Simulation summary

Q: What does DFT (r2SCAN) give for Ni3ZnInGa (P-6m2, No. 187)?
A: The r2SCAN resistivity of a square wire of width 8 nm at 300 K is 10.4 uOhm cm.

Q: What does DFT (r2SCAN) give for CaCu4Au (P-6m2, No. 187)?
A: The r2SCAN resistivity of a square wire of width 8 nm at 300 K is 12.7 uOhm cm.

Task: estimate the DFT (r2SCAN) result for V6ON5 (P-62m).
Answer: r2SCAN resistivity of a square wire of width 8 nm at 300 K 20.7 uOhm cm

Task: estimate the DFT (r2SCAN) result for LaPt3B (P4mm, No. 99).
Answer: r2SCAN resistivity of a square wire of width 8 nm at 300 K 39.9 uOhm cm